| Crystal | Symmetry | Case | Method | Result |
|---|---|---|---|---|
| Co3Ni | R-3m | -3% (0001) biaxial strain | DFT (PBEsol) | near-Fermi-level density of states (DOS, window half-width ≈ 0.2 eV) 0.967 states/eV per atom; average vF 3.412 10⁵ m/s; spin polarization near EF -69.91 %; largest local magnetic moment (spin contribution) 1.678 μ_B; mean in-plane stress (negative in compression) -18.57 GPa |
| Sc3ZnN | Pm-3m | - | r2SCAN meta-GGA | average volume per atom 17 A^3/atom |
| Zr5RhSb3 | P63/mcm | - | r2SCAN meta-GGA | Zr 4d contribution to N(EF) in states per eV per Zr atom 1.24; Rh 4d contribution to N(EF) in states per eV per Rh atom 0.51; Sb 5s contribution to N(EF) in states per eV per Sb atom 0.026; Sb 5p contribution to N(EF) in states per eV per Sb atom 0.13 |
| V4Al2CN | P-3m1 | - | r2SCAN meta-GGA | ΔHf -0.7 eV atom⁻¹ |